r2SCAN meta-GGA gives Lu5Si3O (space group I4/mcm) a resistivity times mean free path along worst axis of 48.7 ×10⁻¹⁶ Ω m² and a spin polarisation of current of 26 %. r2SCAN meta-GGA gives CuAu2Zn (space group P4/mmm) a resistivity times mean free path along worst axis of 10.2 ×10⁻¹⁶ Ω m². r2SCAN meta-GGA predicts that La2Pt3GaAl4 (space group P-4m2) has a resistivity times mean free path along worst axis of 37.6 ×10⁻¹⁶ Ω m². r2SCAN meta-GGA gives Au2Sn3 (space group C2/m) a resistivity times mean free path along worst axis of 27.1 ×10⁻¹⁶ Ω m².